| compound | symmetry | functional | remark | result |
|---|---|---|---|---|
| KNaAu2Se2 | Amm2 | MACE-MPA-0+D3(BJ) (machine-learned potential) | doubtful: it relaxed to a cell whose proportions differ from the given one's by over 8% | unit-cell volume (12 atoms) 319.2 Å³ |
| triclinic C7H6N4Te | P-1 | r²SCAN+D4 | - | unit-cell volume 409.5 Å³; number of formula units Z 2; volume per atom 11.38 Å³ |
| trigonal Y2Co3Al | P3121 | r²SCAN | - | unit cell volume 300.2 Å³; number of atoms in the cell 18 |
| alpha-CdCrO4 | - | r²SCAN | - | cell volume (Z = 4) 343.2 Å³ |
| tetragonal WNi | P4/mmm | r²SCAN+rVV10 | - | unit cell volume 26.10 Å³; number of atoms in the cell 2 |
| hexagonal NaZnP | P63/mmc | HSE06 | - | unit-cell volume (Z = 2) 121.8 Å³ |
| trigonal Sn2Ge9Si | P3m1 | N12 | - | unit cell volume 293.5 Å³; number of atoms in the cell 12 |
| hexagonal MoIr3 | P63/mmc | r²SCAN | - | conventional cell volume (8 atoms) 115.1 Å³ |
| monoclinic Mg2Zn3CdO6 | Cm | r²SCAN | - | unit-cell volume (24 atoms) 299.7 Å³ |
| monoclinic Nb3V2Te4 | P2/m | r²SCAN | - | unit cell volume (Z = 2) 562.1 Å³; volume per atom 31.23 Å³ |
| tetragonal Ag2HgBr4 | I-42m | r²SCAN | - | unit cell volume 449.9 Å³; number of atoms in the cell 14 |
| rock-salt SnTe | Fm-3m | PBE+D3 | - | cell volume (Z = 4) 250.7 Å³ |
| MgHf2O5 | Cmcm | r²SCAN | - | cell volume V (Z = 4) 423.6 Å³ |
| monoclinic BiB3O6 | C2 | r²SCAN+rVV10 | - | cell volume 216.2 Å³; number of atoms in the cell 20 |
| monoclinic CrP4O12 | C2/c | r²SCAN+U | - | volume of the conventional unit cell (Z = 4) 866.3 Å³; volume per atom 12.74 Å³ |
| TiNbGe4 | F222 | PBEsol | - | volume of the conventional unit cell (Z = 4) 376.4 Å³; volume per atom 15.69 Å³ |
| monoclinic KNb3O8 | P21/c | HSE06 | - | conventional cell volume (Z = 4) 643.2 Å³ |
| monoclinic TiCu3Al | P21/m | r²SCAN | - | unit cell volume (20 atoms) 264.0 Å³; volume per atom 13.20 Å³ |
| orthorhombic Ti2PtNiSi2 | Pmc21 | MACE-MPA-0 (machine-learned potential) | - | volume of the unit cell 169.9 Å³; number of atoms in the cell 12 |
| hexagonal ZnTe | P63mc | PBEsol | - | cell volume V (4 atoms) 111.8 Å³ |
| Nb2CAs MAX phase | - | PBEsol | - | unit-cell volume 112.3 Å³; number of atoms in the cell 8 |
| rhombohedral Ti15P2S31 | R3m | HSE06+D3 | - | conventional cell volume (hexagonal axes) 2832 Å³; number of atoms in the cell 144; volume per atom 19.67 Å³ |
| La2PbI2 | R-3m | LDA | - | conventional cell volume (hexagonal axes, 15 atoms) 569.0 Å³; volume per atom 37.93 Å³ |
| Hf4AuHgC2 | P-6m2 | LAK | - | cell volume V (8 atoms) 138.7 Å³ |
| tetragonal CsNaTa2O6 | P4/mmm | SevenNet-l3i5+D3(BJ) (machine-learned potential) | - | volume of the conventional unit cell 131.8 Å³; number of atoms in the cell 10; volume per atom 13.18 Å³ |
| wurtzite InSb | - | AM05 | - | unit cell volume 141.6 Å³; number of formula units Z 2 |
| monoclinic Cu7Zn4S8 | Cm | r²SCAN | - | unit-cell volume (38 atoms) 656.3 Å³; volume per atom 17.27 Å³ |
| triclinic Mg2Cd3Hg3Se2Te6 | P1 | HSE06 | - | volume of the unit cell 534.0 Å³; number of formula units Z 1; volume per atom 33.37 Å³ |
| Y2ScN3 | P-3m1 | r²SCANh | - | cell volume (6 atoms) 81.06 Å³ |
| cubic Ba2GaVO6 | Fm-3m | PBE+U | - | volume of the conventional unit cell (Z = 4) 508.8 Å³; volume per atom 12.72 Å³ |
| tetragonal Zr2Ir3CuSi4 | P-4m2 | HSEsol | - | unit cell volume 151.7 Å³; number of formula units Z 1 |
| ZrVPb | I4/mmm | PBEsol | - | unit cell volume 238.1 Å³; number of formula units Z 4 |